r²SCAN gives hexagonal AlPtMn [P63/mmc] a magnetic moment of 4.01 μB per formula unit.